PBEsol, harmonic, at constant volume gives ErPO4 (Cmcm) a harmonic Cv(298 K) from PBEsol of 100.8 J/(mol K).